First-principles data

Formula	Space group	observed	Method	Result
In₃AgP₂Se₂	P-4m2	-	r²SCAN+rVV10	r2SCAN full-QHA average linear CTE at 300 K 2.4 ×10⁻⁶ K⁻¹; percentage of the positive CTE contribution offset by negative-Grüneisen modes at 300 K (r2SCAN) 70 %
rutile GeO2	P42/mnm	linear thermal expansion coefficient = 4.51 10⁻⁶/K (tetragonal, 300 K, directional average)	r2SCAN	r2SCAN full-QHA average linear CTE at 300 K 5.5 ×10⁻⁶ K⁻¹; percentage of the positive CTE contribution offset by negative-Grüneisen modes at 300 K (r2SCAN) 0.00 %; r²SCAN coefficient of thermal expansion along the direction of lowest expansion at 300 K 2.2 ×10⁻⁶ K⁻¹; maximum coefficient of linear thermal expansion in any direction at 300 K (r2SCAN) 6.9 ×10⁻⁶ K⁻¹
Ni₂Fe₃	I4/mmm	-	r2SCAN	r2SCAN full-QHA average linear CTE at 300 K 13.3 ×10⁻⁶ K⁻¹; percentage of the positive CTE contribution offset by negative-Grüneisen modes at 300 K (r2SCAN) 0.00 %; absolute deviation of the average CLTE at 300 K from 21 × 10⁻⁶/K, calculated with r²SCAN 8.5 ×10⁻⁶ K⁻¹